Computed values

When HgZnCl4 (I-4, #82) is calculated with r²SCAN+rVV10, the pressure dependence of the mean index of refraction d⟨n⟩/dP is 47.38 10⁻³ per GPa, the largest longitudinal-mode acousto-optic figure of merit is 129.52 10⁻¹⁵ s³/kg and the Brillouin figure (n⁷p²/ρv)_max is 860.7 10⁻⁹ m² s/kg. We ran DFT-r2SCAN on Rb2TlIBr2 (P-3m1) and found that its pressure dependence of the mean index of refraction d⟨n⟩/dP is 43.92 10⁻³ per GPa, its max. stress optical coefficient (SOC) is 141.73 per TPa and its largest longitudinal-mode acousto-optic figure of merit is 270.9 10⁻¹⁵ s³/kg. When barium hydride iodide (P4/nmm, #129) is calculated with r²SCAN+rVV10, the pressure dependence of the mean index of refraction d⟨n⟩/dP is 25.44 10⁻³ per GPa, the max. stress optical coefficient (SOC) is 9.67 per TPa and the largest longitudinal-mode acousto-optic figure of merit is 34.1 10⁻¹⁵ s³/kg. When Na2PdH4 (I4/mmm) is calculated with r²SCAN+rVV10, the pressure dependence of the mean index of refraction d⟨n⟩/dP is 20.80 10⁻³ per GPa, the max. stress optical coefficient (SOC) is 18.8 per TPa, the largest longitudinal-mode acousto-optic figure of merit is 12.18 10⁻¹⁵ s³/kg and the Brillouin figure (n⁷p²/ρv)_max is 280.5 10⁻⁹ m² s/kg. We ran r²SCAN+rVV10 on RbLiCu2Br4 (I222, #23) and found that its pressure dependence of the mean index of refraction d⟨n⟩/dP is 61.79 10⁻³ per GPa, its max. stress optical coefficient (SOC) is 59 per TPa, its largest longitudinal-mode acousto-optic figure of merit is 97.22 10⁻¹⁵ s³/kg and its Brillouin figure (n⁷p²/ρv)_max is 862.6 10⁻⁹ m² s/kg.